DFT results

Formula, Symmetry, Case, Theory, Result
X1-lutetium oxyorthosilicate, -, "(10-1) facet, O-terminated, with O, O and Lu beneath", r²SCAN, energy of filled surface states above the top of the valence band 0.19 eV; unoccupied surface-state position below the conduction band edge 0.13 eV; average surface stress (fxx + fyy)/2 (positive in tension) 1.9 N/m
Sr2BiCuO6, No. 12, -, r²SCAN, elastic constant C44 72.4 GPa; elastic constant C55 6.3 GPa; elastic constant C66 23.8 GPa; elastic constant C15 -13.7 GPa; elastic constant C25 -1.6 GPa; elastic constant C35 10.2 GPa
Ra2NpCmO6, No. 12, -, r2SCAN shifted to the HSE06 gap, refractive index along a* (λ = 589 nm) 2.06; refractive index along the c axis at 589 nm 2.13; index of refraction along b at a wavelength of 589 nm 2.13
Hf5Ge3(10-10) (P6_3/mcm)/HoAs(100) (Fm-3m), -, -, r2SCAN+rVV10, W_sep 2.26 J/m2; minimum atom–atom distance between film and substrate 2.72 Å; Φ(Hf5Ge3) − Φ(HoAs) -0.28 eV
K3LiCe3S8, No. 166, -, r2SCAN+rVV10, n(K 3p) per atom summed over filled states 6.0; band center ε_3p − E_VBM of occupied K states -12.98 eV; n(Ce 5d) per atom summed over filled states 2.1; n(Ce 4f) per atom summed over filled states 1.0; band center ε_4f − E_VBM of occupied Ce states -0.85 eV; n(S 3p) per atom summed over filled states 4.7
Mg2NF, No. 141, -, HSE, computed VBM–CBM gap 3.60 eV
wurtzite-derived Mg2SbN3, -, -, r²SCAN, largest component of the Pockels tensor 1.96 pm/V; maximum electro-optic figure of merit n³r 23.8 pm/V; largest electro-optic n³r normalised to the permittivity along the field 2.30 pm/V
YSc2InN, P4/mmm, -, r²SCAN, bulk modulus B 104 GPa